Simulation summary

CuILaP in R-3m
functional: r2SCAN
E_g (r2SCAN, no SOC): 1.02 eV

cubic cadmium telluride, temperature: 300
functional: Boltzmann equation in r²SCAN+rVV10
r2SCAN BTE lattice thermal conductivity at room temperature, averaged over x, y and z: 5.60 W/m·K
minimum principal component of κ_ph(300 K) from the BTE at the r²SCAN level: 5.60 W/m·K
κ_L,max/κ_L,min at room temperature (r2SCAN, BTE): 1.00
mode-averaged phonon linewidth normalized by frequency at room temperature in r2SCAN with van der Waals corrections: 2.7 %
off-diagonal fraction κ_OD/κ_L at room temperature (BTE, r2SCAN): 1.59 %
observed: thermal conductivity 6.28 W/(m K)

Cu3Si2 in R-3m
functional: r2SCAN
CIELAB lightness L*: 87
CIE 1976 a* coordinate: -2
CIELAB yellow-blue coordinate b*: -1
C*_ab: 2

BiGeTe4 in P-3m1
functional: r2SCAN
total magnetic moment per atom: 0.00 Bohr magnetons per atom

Br4CuI2 in P1
functional: r²SCAN+rVV10 shifted to the HSE06 gap
long-wavelength refractive index: 3.82
high-frequency dielectric constant: 14.6
static electronic birefringence: 3.361
birefringence at 589 nm: 4.973
direct-transition absorption onset at α = 1 × 10⁴ cm⁻¹: 1.11 eV

Cu2O4Sb2ScSe2 in I4/mmm
functional: r²SCAN+rVV10
electronic density of states N(E_F) with SO coupling: 0.17 per eV per atom

a-Si21B35C44 (2.629 g/cm3)
functional: r²SCAN+rVV10
remark: a learned potential made the glass
mean Born effective charge of boron: 1.43 e
mean Born effective charge of carbon: -2.43 e
mean Born effective charge of silicon: 2.71 e

lanthanum borogermanate stillwellite in P31, vacant O site, 3a site at x = 0.01, y = 0.06, z = 0.11, growth conditions giving the lowest defect formation energy
functional: r²SCAN with HSE06 band edges
remark: further charges may be stable
defect formation energy at mid-gap: 1.48 eV

CuPSe3 in R-3
functional: r²SCAN+rVV10
total magnetic moment per atom: 0.00 Bohr magnetons per atom

Cd2SeTe2Zn in Cmc21, N at the Te position, at the allowed chemical potentials that minimize its formation energy
functional: r²SCAN+rVV10 with HSE06 band edges
E_f(q = 0, E_F = E_VBM): 3.37 eV
E_f(q = -1, E_F = E_VBM): 3.43 eV

Ga8RhSc2 in P4/mmm
functional: r2SCAN
interband ε_2 at 3 eV: 17
interband ε_2 at 5 eV: 8.3

Ba2MoO6Ta in Fm-3m
functional: r²SCAN+U
ΔE_hull: 0.0 meV per atom
density: 7.71 g/cc
ΔE_f with SOC: -3.106 eV per atom

Ag3Ga in Pm-3m
functional: HSE06
remark: doubtful: it includes the strain energy of another functional's geometry
ΔE_f: 0.00 eV per atom

AlAsGa2Te3 in Cm, (001)-oriented surface, top layer half a plane of Ga, then Te
functional: r²SCAN+rVV10
surface energy γ̄ (mean of top and bottom surfaces): 0.50 J m⁻²
isotropic part of the mean tensile surface stress: 0.0 N/m

CaIn2LaMg2 in P-3m1
functional: r2SCAN
La NQCC (absolute value): 6.54 MHz
La NQR frequency ν_NQR (highest line): 1.40 MHz
main component V_zz of the EFG tensor at Mg: 2.04 ×10²¹ V/m²
η_Q(Mg): 0.00
Mg NQCC (absolute value): 9.79 MHz
Mg NQR frequency ν_NQR (highest line): 2.94 MHz

C6H5Cl3KNO5Ru in P-1
functional: r²SCAN+rVV10
density-of-states mass of conduction electrons: 23 m₀
effective density of states at the conduction band edge at room temperature: 2.7e+21 per cm³
energy offset of the second conduction band from the first: 0.00 eV
hole effective mass m_h*: 19 m₀
hole eff. mass (in-plane): 16 m₀
hole density-of-states effective mass: 11 m₀

RuOs2O6 in Pnnm
functional: PBEsol+DMFT at 600 K
magnetic-ion contribution to the states at the poorer edge of the DMFT gap (0 if there is no gap or a wide band sets it): 0.00 %
quasi-particle weight from dynamical mean-field theory: 0.94

R-3m Ge4As2Te7 (0001) contacted by Pnma Co2Si (101)
functional: r²SCAN+rVV10 with HSE06 band edges
remark: this method failed a lab check: a barrier's change between two metals on one substrate
Φ_Bp: -0.180 eV

Mn2ScInO6 in R3
functional: HSE06
largest unsigned sphere-projected magnetic moment among manganese sites: 4.07 Bohr magnetons

Hf6IrSe2 in P-62m
functional: r2SCAN
Drude plasma energy ħΩ_p: 3.54 eV
√⟨v_F²⟩: 4.31 ×10⁵ m/s
electrical resistivity times electron MFP: 17.7 ×10⁻¹⁶ Ω m²
lowest free-carrier plasma energy: 1.77 eV
ħω_p (max): 5.59 eV
figure of merit ρλ along the optimal transport axis: 7.25 ×10⁻¹⁶ Ω m²

silver diphosphide in C2/m
functional: r2SCAN
DOS at E_F: 0.051 per eV per atom

amorphous Si75Zr10Al9B6 oxide
functional: r²SCAN with HSE06's shift
remark: a learned potential made the glass
calculated E_Tauc: 5.83 eV
index of refraction at 633 nm: 1.521

In2Mg2Te5 in C2, (30-2)-oriented surface
functional: r2SCAN
specific surface energy: 0.36 J m⁻²

Al2Ge4Mo3 in C2
functional: r2SCAN
orbital-resolved DOS at E_F for Mo 4d (eV⁻¹ per Mo atom): 1.27
orbital-resolved DOS at E_F for Al 3p (eV⁻¹ per Al atom): 0.11
orbital-resolved DOS at E_F for Ge 4s (eV⁻¹ per Ge atom): 0.019
orbital-resolved DOS at E_F for Ge 4p (eV⁻¹ per Ge atom): 0.099

orthorhombic As2BaZn2, H interstitial
functional: r²SCAN with HSE06 band edges
(-/+) charge transition level above the VBM: 0.24 eV
(-/+) charge transition level below the CBM: 0.54 eV

Au3Ca3Ge in C2/m
functional: r2SCAN
main component V_zz of the EFG tensor at Ge: 6.17 ×10²¹ V/m²
η_Q(Ge): 0.23
Ge NQCC (absolute value): 29.2 MHz
Ge NQR frequency ν_NQR (highest line): 4.85 MHz

ZnS in F-43m, F migration by the interstitial mechanism, zinc-blende, charge -1
functional: HSE06
3D migration barrier: 1.31 eV

β′-gadolinium molybdate, T/K = 300
functional: r2SCAN
phonon frequency below which 50% of the heat is carried for a grain size of 100 nm: 31 1/cm
phonon frequency below which 90% of the heat is carried for a grain size of 100 nm: 229 1/cm

ScCu2Al in Fm-3m, (110) surface, 6.5 Å film
functional: rVV10
workfunction: 4.13 eV

Al3Hf3Pd2Pt in P-6
functional: r2SCAN
calculated VBM–CBM gap: 0.00 eV

Mg3Pb2S4Se in R3m
functional: WC
remark: doubtful: it includes the strain energy of another functional's geometry
ΔE_f: -0.95 eV per atom

B4Ta3W in Pm
functional: r2SCAN
CIELAB lightness L*: 77
CIE 1976 a* coordinate: 0.00
CIELAB yellow-blue coordinate b*: 4
C*_ab: 4